Calculated properties

r2SCAN run on Ca2S6Sc3 (space group C2/m, No. 12) finished: stiffness coefficient c46 = 13.5 GPa